{"compound": "TlInO2(OH)2", "space_group": "Pm", "method": "G0W0 with spin-orbit coupling", "calculated band gap [eV]": 2.36}